Calculated properties

[HSE06] RbCuSc2Se4 in Cmcm: calculated direct gap E_g^dir = 1.70 eV
[HSE06] BaGeP2S6 in P2_1: calculated direct gap E_g^dir = 3.35 eV
[HSE06] half-Heusler titanium nickel stannide in F-43m: calculated direct gap E_g^dir = 1.60 eV, crystal density = 7.34 g cm⁻³; vs experiment: density 7.14 g/cm³ (AgAsMg type, powder, X-ray density)
[HSE06] CsBi2O5F in I4_1md: calculated direct gap E_g^dir = 0.91 eV
[r2SCAN] Ba2GaNbO6 in Fm-3m: calculated direct gap E_g^dir = 3.79 eV
[r2SCAN] LiGaTeCl2 in Pmn2_1: calculated direct gap E_g^dir = 2.91 eV
[r2SCANh] InAl2P3 in Cmc2_1: calculated direct gap E_g^dir = 2.90 eV, crystal density = 3.29 g cm⁻³
[HSE06] Ba2CuF6 in Cmce: calculated direct gap E_g^dir = 4.62 eV